First-principles data

formula & symmetry & theory & remark & result \\
\hline
K$_{2}$AcNp$_{3}$O$_{12}$ & R$\bar{3}$m & DFT-r2SCAN & - & energy of formation -2.93 eV/atom \\
Na$_{2}$GeTeO$_{6}$ & P$\bar{3}$1c & DFT-r2SCAN & - & mean Bader charge (Na) 0.89 e; mean Bader charge (Ge) 2.51 e; mean Bader charge (Te) 3.40 e; mean Bader charge (O) -1.28 e \\
EuHg & Pm$\bar{3}$m & DFT-r2SCAN & - & elastic constant (C11) 63.1 GPa; elastic constant (C12) 30.7 GPa; elastic constant (C44) 27.9 GPa \\
SrFe$_{7}$O$_{12}$ & Im$\bar{3}$ & MACE-MPA-0 (machine-learned potential) & without LO-TO splitting & top optical phonon 489 cm-1 \\
C$_{13}$H$_{18}$N$_{2}$O$_{3}$Sn & P$\bar{1}$ & r2SCAN+rVV10 & - & mean Bader charge (N) -0.91 e; mean Bader charge (H) 0.04 e; mean Bader charge (Sn) 1.99 e; mean Bader charge (C) 0.22 e; mean Bader charge (O) -1.24 e \\
Cs$_{3}$CoBr$_{5}$ & I4/mcm & r2SCAN+U+rVV10 and HSE06 & - & electronic permittivity 2.87; ionic permittivity 2.69; refractive index 1.69; birefringence 0.008; reflectance below the gap 0.066; electronic polarisability 31.1 Å³ per formula unit \\
Zr$_{2}$Ir$_{6}$B & P4/mmm & DFT-r2SCAN & - & mean Bader charge (Zr) 1.91 e; mean Bader charge (Ir) -0.66 e; mean Bader charge (B) 0.16 e \\
V$_{2}$RuPt & C2/m & DFT-r2SCAN & - & largest spin moment within a sphere 0.38 μB \\